DFT results

According to DFT-r2SCAN, NbMo7(100) (P4/mmm) has a r2SCAN E_ads(H2O, molecular) of -0.82 eV.